DFT results

[r2SCAN+rVV10 with HSE06 band edges] NbP (103)/Bi4Ge3O12 (110) (remark: this method failed a lab check: a barrier's change between two metals on one substrate): Schottky barrier Φ_p = 2.78 eV